Calculated properties

| Formula | Space group | Functional | Magnitude of CQ(Ge) [MHz] | Ge NQR frequency ν_NQR (highest line) [MHz] |
|---|---|---|---|---|
| Sr2Zn3Ga4Ge | P-4m2 | r²SCAN | 35.9 | 5.99 |